DFT results

formula  symmetry  case  method  result
ZnMnScS4  Imma  at 300 K  r2SCAN  cubic forces at classical thermal displacements percent of harmonic 21; four phonon percent of heat carrying phonons scattering 7; tunnelling percent of conductivity 6
InRhF6  C2/m, no. 12  T = 300 K  r²SCAN+rVV10  cubic forces at classical thermal displacements percent of harmonic 18; four phonon percent of heat carrying phonons scattering 30; tunnelling percent of conductivity 14
CsGaS3  P21/c, no. 14  T = 300 K  r²SCAN+rVV10  cubic forces at classical thermal displacements percent of harmonic 20; four phonon percent of heat carrying phonons scattering 17; tunnelling percent of conductivity 22
CsVF4  P2/c, no. 13  T = 300 K  r²SCAN+U  cubic forces at classical thermal displacements percent of harmonic 22; four phonon percent of heat carrying phonons scattering 18; tunnelling percent of conductivity 27
CoGaCrO4  P4122  at 300 K  r²SCAN+U  cubic forces at classical thermal displacements percent of harmonic 15; four phonon percent of heat carrying phonons scattering 4; tunnelling percent of conductivity 2
MnWO4  P2/c, no. 13  T = 300 K  r²SCAN+U  cubic forces at classical thermal displacements percent of harmonic 15; four phonon percent of heat carrying phonons scattering 5; tunnelling percent of conductivity 5
LaC2IO6  C2/c, no. 15  T = 300 K  r2SCAN  cubic forces at classical thermal displacements percent of harmonic 12
sellaite (MgF2)  -  T = 300 K  r2SCAN  cubic forces at classical thermal displacements percent of harmonic 18; four phonon percent of heat carrying phonons scattering 8; tunnelling percent of conductivity 2
TlNdMo2O8  P4/nnc, no. 126  T = 300 K  r2SCAN  cubic forces at classical thermal displacements percent of harmonic 14; tunnelling percent of conductivity 30
Ba2IrTaO6  Fm-3m, no. 225  T = 600 K  r2SCAN  cubic forces at classical thermal displacements percent of harmonic 21; four phonon percent of heat carrying phonons scattering 9; tunnelling percent of conductivity 10
SrSnS3  Pnma, no. 62  T = 600 K  r2SCAN  cubic forces at classical thermal displacements percent of harmonic 26; four phonon percent of heat carrying phonons scattering 11; tunnelling percent of conductivity 21
Mn2(SO4)(OH)2  C2/c, no. 15  T = 300 K  r²SCAN+U  cubic forces at classical thermal displacements percent of harmonic 15